DFT results

low quartz (silicon dioxide), Na_i-S_O pair by PBE0 (remark: the host may rearrange around Na_i(-1)) => binding energy (positive if they attract) (S_O(0) + Na_i(-1) → S_O–Na_i(-1)) 1.11 eV